Calculated properties

Crystal	Space group	Method	Formation enthalpy [eV/atom]
SbNTeO7	C2	DFT (r2SCAN)	-0.84